Simulation summary

r²SCAN+rVV10 gives Rb2S5 (P212121) a Pugh's ratio B/G of 1.96, a longitudinal sound velocity of 3.12 km/s, a shear wave velocity of 1.72 km/s, an average sound speed v_avg of 1.91 km/s, a characteristic Debye temperature Θ of 188 K and a minimum lattice thermal conductivity κ_min of 0.40 W m⁻¹ K⁻¹.
r2SCAN gives Ta2S3 (P6322) a Pugh's ratio B/G of 1.43, a longitudinal sound velocity of 5.18 km/s, a shear wave velocity of 3.11 km/s, an average sound speed v_avg of 3.44 km/s, a characteristic Debye temperature Θ of 390 K and a minimum lattice thermal conductivity κ_min of 0.92 W m⁻¹ K⁻¹.
r²SCAN+rVV10 gives BiCuSnTe3 (P21/m) (remark: metallic, and in good metals electrons carry most of the heat) a Pugh's ratio B/G of 2.02, a longitudinal sound velocity of 2.65 km/s, a shear wave velocity of 1.45 km/s, an average sound speed v_avg of 1.61 km/s, a characteristic Debye temperature Θ of 153 K and a minimum lattice thermal conductivity κ_min of 0.32 W m⁻¹ K⁻¹.
r2SCAN gives Lu3Al5O12 garnet a Pugh's ratio B/G of 1.67, a longitudinal sound velocity of 7.21 km/s, a shear wave velocity of 4.16 km/s, an average sound speed v_avg of 4.62 km/s, a characteristic Debye temperature Θ of 627 K and a minimum lattice thermal conductivity κ_min of 1.8 W m⁻¹ K⁻¹.
r2SCAN gives Pd12In3Bi (P4/mmm) (remark: metallic, and in good metals electrons carry most of the heat) a Pugh's ratio B/G of 3.79, a longitudinal sound velocity of 4.25 km/s, a shear wave velocity of 1.88 km/s, an average sound speed v_avg of 2.12 km/s, a characteristic Debye temperature Θ of 249 K and a minimum lattice thermal conductivity κ_min of 0.69 W m⁻¹ K⁻¹.
r²SCAN+rVV10 predicts that PbHg2S2I2 (P4/mbm) has a Pugh's ratio B/G of 2.62, a longitudinal sound velocity of 2.64 km/s, a shear wave velocity of 1.33 km/s, an average sound speed v_avg of 1.49 km/s, a characteristic Debye temperature Θ of 142 K and a minimum lattice thermal conductivity κ_min of 0.30 W m⁻¹ K⁻¹.
r2SCAN predicts that PtGeSe (Pca21) has a Pugh's ratio B/G of 1.73, a longitudinal sound velocity of 4.79 km/s, a shear wave velocity of 2.73 km/s, an average sound speed v_avg of 3.04 km/s, a characteristic Debye temperature Θ of 342 K and a minimum lattice thermal conductivity κ_min of 0.81 W m⁻¹ K⁻¹.
r2SCAN predicts that La2Ir4InGe3 (P-4m2) (remark: metallic, and in good metals electrons carry most of the heat) has a Pugh's ratio B/G of 3.35, a longitudinal sound velocity of 4.26 km/s, a shear wave velocity of 1.97 km/s, an average sound speed v_avg of 2.22 km/s, a characteristic Debye temperature Θ of 246 K and a minimum lattice thermal conductivity κ_min of 0.63 W m⁻¹ K⁻¹.